Calculated properties

* C4O2N4S2 in C2/m: r2SCAN+D4 ΔEf 0.0 eV atom⁻¹
* LiCu2TaTe4 in P-42m: r²SCAN ΔEf -0.5 eV atom⁻¹